Computed values

Task: estimate the r2SCAN+U result for Li$_{2}$CaNiF$_{6}$ (No. 146).
Answer: electrons per atom (filled shells, Ni 3d) 8.1, band centre from the valence band top (filled shells, Ni 3d) -1.35 eV, electrons per atom (filled shells, F 2p) 5.8 and band centre from the valence band top (filled shells, F 2p) -2.52 eV

Task: estimate the r2SCAN+rVV10 result for R-3m B6As(0001) on P63/mmc GaS(0001).
Answer: work of separation 1.05 J/m², shortest distance across 1.83 Å and interface dipole -0.84 eV